r²SCAN gives the (010) surface of monoclinic Mn₂Al₉ (No. 14) (top layer a half-occupied layer of Al, then Al, MnAl, Al, Al, Al, MnAl, Al, 2 Al and Al) a change in distance of the outermost Al atoms from the slab midplane on relaxation of 0.18 Å.
r²SCAN+SOC gives monoclinic Sr₆TeSe₃S₂ (No. 12) a r2SCAN band gap with spin-orbit coupling of 2.22 eV.
r²SCAN gives HfNbSi2As2 (P4mm) an average Bader volume per Hf atom of 13.1 Å3, an average Bader volume per Nb atom of 13.8 Å3, an average Bader volume per Si atom of 16.6 Å3 and an average Bader volume per As atom of 20.6 Å3.
r²SCAN predicts that tetragonal Y₃Ni₂Pd (No. 123) has a G-modulus of 36.9 GPa, an E of 97.7 GPa, a negative ratio of transverse to axial strain of 0.32, a density of 6.83 g/cm3, a K of 91.9 GPa and a universal anisotropy index A^U of 0.13.
r²SCAN gives rhombohedral strontium nitride hydride (No. 166) (temperature: 300 K) a lattice thermal conductivity of 7.3 W m⁻¹ K⁻¹, a kL (no isotope scattering) of 7.3 W m⁻¹ K⁻¹, a phonon thermal conductivity for a grain size of 100 nm of 4.6 W m⁻¹ K⁻¹, a thermal diffusivity of the lattice of 4.3 mm²/s, a constant-volume volumetric heat capacity ρc_v of 1.70 MJ/(m³ K) and an anharmonic phonon line width in % of frequency (heat-capacity-weighted average) of 3.8.
r²SCAN with HSE06 band edges gives P_S in chalcopyrite silver aluminium sulfide a transition level ε(0/+) measured from the VBM of 0.46 eV, a transition level ε(0/+) measured down from the CBM of 2.69 eV, a transition level ε(-/0) measured from the VBM of 1.55 eV and a transition level ε(-/0) measured down from the CBM of 1.60 eV.
r²SCAN+rVV10 predicts that monoclinic Tl₂TcBr₄Cl₂ (No. 12) has a largest on-site spin moment (sphere-integrated) of 2.02 μB.
r²SCAN+rVV10 shifted to the HSE06 gap gives monoclinic Tl₃Sr₂PaS₆ (No. 12) a calculated onset–gap separation (E_onset − E_gap) of 0.54 eV, a threshold energy for direct absorption of 10 per micrometer of 3.58 eV, an absorption coefficient at 589 nm from direct transitions of 0.00 per μm and an ideal solar cell efficiency for a 0.5 μm thick absorber with direct absorption only of 3.0 %.